According to r2SCAN+rVV10, CoPtSe4 [C2/m, no. 12] has an optical dielectric constant (real part, 633 nm) of 6.8 and an Im(ε) at 633 nm of 18. According to r²SCAN, Sr2PtZn3Ge4 [P-4m2] has an optical dielectric constant (real part, 633 nm) of -1.2 and an Im(ε) at 633 nm of 8.7. At the r²SCAN level, Fe2NpSi2 [I4/mmm, no. 139] shows an optical dielectric constant (real part, 633 nm) of 0.40 and an Im(ε) at 633 nm of 18. At the r²SCAN level, La2PtCuGe2 [P-6m2] shows an optical dielectric constant (real part, 633 nm) of -4.2 and an Im(ε) at 633 nm of 10. At the r2SCAN+rVV10 level, AgGeSeTe [P4mm, no. 99] shows an optical dielectric constant (real part, 633 nm) of 7.8 and an Im(ε) at 633 nm of 5.7. According to r²SCAN, LaRhCuSn2 [P4/nmm] has an optical dielectric constant (real part, 633 nm) of -2.3 and an Im(ε) at 633 nm of 20. According to r²SCAN, Au10LaSr [Pmmm, no. 47] has an optical dielectric constant (real part, 633 nm) of -7.8 and an Im(ε) at 633 nm of 11. According to r²SCAN, In2NRh6 [Fm-3m, no. 225] has an optical dielectric constant (real part, 633 nm) of -7.0 and an Im(ε) at 633 nm of 22. According to r²SCAN, AsCu2S3 [Cmc2_1, no. 36] has an optical dielectric constant (real part, 633 nm) of 5.2 and an Im(ε) at 633 nm of 1.4. At the r²SCAN level, CuGaPdRh [F-43m, no. 216] shows an optical dielectric constant (real part, 633 nm) of -0.20 and an Im(ε) at 633 nm of 19. According to r²SCAN, Ca2Ga3Ni4Sn [P-4m2, no. 115] has an optical dielectric constant (real part, 633 nm) of -10 and an Im(ε) at 633 nm of 13. According to r²SCAN, δ-Al3Pd2 has an optical dielectric constant (real part, 633 nm) of -1.2 and an Im(ε) at 633 nm of 18.